Simulation summary

compound, space group, functional, result
rhombohedral Ta4Mo3, "R-3m, #166", r2SCAN meta-GGA, unit cell volume (hexagonal axes) 354.8 Å³; number of atoms in the cell 21
CsCl-type RuSi, Pm-3m, GGA-PBEsol, unit cell volume 24.75 Å³; number of atoms in the cell 2
tetragonal ZnTl2Cl2, "I4/mmm, #139", OFR2, unit-cell volume 341.7 Å³; number of atoms in the cell 10
orthorhombic GdBiS3, "Pnma, #62", r2SCAN meta-GGA, volume of the conventional unit cell 479.4 Å³; number of formula units Z 4; volume per atom 23.97 Å³
monoclinic Cs4Ca2Te3S, "Cm, #8", HSE12, unit cell volume 951.2 Å³; number of formula units Z 2; volume per atom 47.56 Å³
orthorhombic Ti3Pt3SnSi2, "Imm2, #44", r2SCAN meta-GGA, unit cell volume (18 atoms) 320.2 Å³; volume per atom 17.79 Å³
tetragonal Cs2PbCdCl6, "P4/mmm, #123", SevenNet-0 (machine-learned potential), cell volume (10 atoms) 341.9 Å³
orthorhombic PtPd3, "Pmm2, #25", GGA-PBEsol, unit cell volume (4 atoms) 58.84 Å³
vacancy-ordered double perovskite Cs2PdBr6, -, r2SCAN meta-GGA, unit cell volume 1250 Å³; number of formula units Z 4
monoclinic K5LiBr6, "C2/m, #12", r2SCAN+rVV10, unit cell volume (24 atoms) 779.5 Å³
Ba2Mg3Zn, R-3m, r2SCAN+rVV10, unit cell volume (hexagonal axes) 560.5 Å³; number of atoms in the cell 18
InBr, Cmcm, LAK, unit cell volume 296.4 Å³; number of atoms in the cell 8